Simulation summary

[HSE06 hybrid DFT] melt-quenched amorphous Al2HfO5, Al-site vacancy, mean value for the sites sampled (remark: this method missed its lab check; a learned potential made the glass; only 1 of 6 sites gave a value): ε_vert(-1→-2) − E_VBM = 6.07 eV, vertical trap depth below the conduction band edge for q = -1 → -2 = -0.56 eV
[HSE06 hybrid DFT] melt-quenched amorphous Hf2Si2N2O5, F substitutional on O, mean value for the sites sampled (remark: this method missed its lab check in oxides; a learned potential made the glass; only 3 of 6 sites gave a value): ε_vert(0→+1) − E_VBM = 2.29 eV, vertical trap depth below the conduction band edge for q = 0 → +1 = 2.12 eV, ε_vert(-1→0) − E_VBM = 0.71 eV, vertical trap depth below the conduction band edge for q = -1 → 0 = 3.66 eV
[HSE06 hybrid DFT] melt-quenched amorphous Si4N2O5, Sb substitutional on Si, mean value for the sites sampled (remark: this method missed its lab check in oxides; a learned potential made the glass; HSE06 spreads holes too much in silica): ε_vert(+1→0) − E_VBM = 3.75 eV, vertical trap depth below the conduction band edge for q = +1 → 0 = 1.71 eV, ε_vert(0→+1) − E_VBM = 0.10 eV, vertical trap depth below the conduction band edge for q = 0 → +1 = 5.33 eV, ε_vert(0→-1) − E_VBM = 3.78 eV, vertical trap depth below the conduction band edge for q = 0 → -1 = 1.65 eV
[HSE06 hybrid DFT] melt-quenched amorphous Nb2O5, O self-interstitial, mean value for the sites sampled (remark: this method missed its lab check; a learned potential made the glass): ε_vert(+1→0) − E_VBM = 3.81 eV, vertical trap depth below the conduction band edge for q = +1 → 0 = 0.51 eV, ε_vert(0→+1) − E_VBM = -0.01 eV, vertical trap depth below the conduction band edge for q = 0 → +1 = 4.32 eV, ε_vert(-1→-2) − E_VBM = 3.41 eV, vertical trap depth below the conduction band edge for q = -1 → -2 = 0.91 eV
[HSE06 hybrid DFT] melt-quenched amorphous Al3NO3, Au substitutional on Al, mean value for the sites sampled (remark: this method missed its lab check in oxides; a learned potential made the glass): ε_vert(0→-1) − E_VBM = 4.03 eV, vertical trap depth below the conduction band edge for q = 0 → -1 = 0.54 eV, ε_vert(-1→0) − E_VBM = 1.10 eV, vertical trap depth below the conduction band edge for q = -1 → 0 = 3.47 eV, ε_vert(-1→-2) − E_VBM = 4.31 eV, vertical trap depth below the conduction band edge for q = -1 → -2 = 0.26 eV
[HSE06 hybrid DFT] melt-quenched amorphous HfO2, Zn substitutional on Hf, mean value for the sites sampled (remark: this method missed its lab check; a learned potential made the glass): ε_vert(-1→-2) − E_VBM = 2.74 eV, vertical trap depth below the conduction band edge for q = -1 → -2 = 2.87 eV
[HSE06 hybrid DFT] melt-quenched amorphous Al2O3, Ge substitutional on Al, mean value for the sites sampled (remark: this method missed its lab check; a learned potential made the glass): ε_vert(-1→0) − E_VBM = 0.90 eV, vertical trap depth below the conduction band edge for q = -1 → 0 = 4.56 eV
[HSE06 hybrid DFT] amorphous Ta2O5, interstitial O, mean over sites (remark: this method missed its lab check; a learned potential made the glass): ε_vert(+1→0) − E_VBM = 3.89 eV, vertical trap depth below the conduction band edge for q = +1 → 0 = 0.99 eV, ε_vert(-1→-2) − E_VBM = 3.70 eV, vertical trap depth below the conduction band edge for q = -1 → -2 = 1.18 eV, ε_vert(-2→-1) − E_VBM = 0.19 eV, vertical trap depth below the conduction band edge for q = -2 → -1 = 4.66 eV